{"compound": "Al2Ga3AsSb4", "space_group": "Imm2", "method": "r2SCAN", "conventional cell volume [Å³]": 555.3, "number of formula units Z": 2}
{"compound": "In3AsSe", "space_group": "R3m", "method": "r2SCAN", "conventional cell volume (hexagonal axes, Z = 3) [Å³]": 377.6, "volume per atom [Å³]": 25.17}
{"compound": "NbTiCN", "space_group": "P-6m2", "method": "r2SCAN", "conventional cell volume [Å³]": 48.94, "number of formula units Z": 1, "volume per atom [Å³]": 12.23}
{"compound": "BaN2", "space_group": "C2/c", "method": "r2SCAN+rVV10", "conventional cell volume (Z = 4) [Å³]": 218.8}
{"compound": "Cu2PtCa", "space_group": "R3m", "method": "r2SCAN", "conventional cell volume (hexagonal axes, 12 atoms) [Å³]": 228.0, "volume per atom [Å³]": 19.00}
{"compound": "ZnCuO2", "space_group": "P-4m2", "method": "PBE", "conventional cell volume (Z = 2) [Å³]": 96.18, "volume per atom [Å³]": 12.02}
{"compound": "AlGa2InHg2S8", "space_group": "P2", "method": "HSE06+D3", "conventional cell volume (14 atoms) [Å³]": 312.6}
{"compound": "ZnBa35O36", "space_group": "Cm", "method": "r2SCAN0", "conventional cell volume (Z = 2) [Å³]": 2915}